Calculated properties

Compound  Symmetry  Functional  CV at 50 K [J/(mol K)]  CV at 100 K [J/(mol K)]  CV at 200 K [J/(mol K)]  CV at 298 K [J/(mol K)]  CV at 600 K [J/(mol K)]  CV at 1000 K [J/(mol K)]
RbFe2F6  Pnma  r²SCAN+U  53.1  108.0  169.2  194.4  216.0  221.4